DFT results

Calculations on monoclinic Ta$_2$PtSe$_6$ [C2/m] with hybrid DFT (HSE06) yield a maximum absolute local magnetic moment on Ta (atomic-sphere integration) of 0.22 μB.